DFT results

2H-AgGaO2 / derived from AMSET without the carriers' screening of phonons (r2SCAN's bands fitted to HSE06's, with spin-orbit coupling), and from the phonons' Boltzmann equation (r2SCAN) / dimensionless figure of merit at 600 K, optimized over hole concentration, with the phonon thermal conductivity scaled from 300 K: 0.108